1. Cu2MgO4 (space group Fd-3m): r²SCAN magnetic moment 4.00 μB/formula unit
2. KInS2 (space group #166): r²SCAN magnetic moment 0.00 μB/formula unit
3. MgMnO2 (space group #123): HSE (remark: not the ground state) magnetic moment 5.0 μB/formula unit
4. LuY2Pt (space group #14): r²SCAN magnetic moment 0.39 μB/formula unit
5. Mn2Fe2Al2Si5 (space group #116): r²SCAN magnetic moment 0.00 μB/formula unit
6. Lu2Mn2O7 (space group #227): r2SCAN+U magnetic moment 6.00 μB/formula unit
7. Na2Li16Sb (space group #164): r²SCAN magnetic moment 0.00 μB/formula unit
8. RbAg3Te2 (space group #12): r²SCAN magnetic moment 0.00 μB/formula unit